crystal & symmetry & system & theory & result \\
\hline
monoclinic barium trimolybdate & #14 & - & r2SCAN+U & density 5.00 g/cm³; formation energy ΔE_cp relative to the most competing phases 6 meV per atom \\
zinc-blende ZnS & #216 & S_Zn, at the chemical potential limit most favorable to the defect & r2SCAN with HSE06 band edges & formation energy ΔE_f with the Fermi level at the center of the bandgap 2.48 eV \\
Fe2MnAl & P4/mmm & - & DFT-r2SCAN & Fe-site V_zz -3.87 ×10²¹ V/m²; asymmetry parameter of the electric field gradient at Fe 0.53; Mn-site V_zz -5.96 ×10²¹ V/m²; asymmetry parameter of the electric field gradient at Mn 0.00; Mn quadrupolar coupling constant C_Q (absolute value) 47.5 MHz; max. NQR freq. (Mn) 14.3 MHz \\
tetragonal Ca4SnP & #123 & neutral Ca_Sn, calculated in a cell of 24 atoms & DFT-r2SCAN & average nearest-neighbor outward relaxation at the defect site 0.220 Å; maximum displacement of a host atom from its unrelaxed position 0.224 Å \\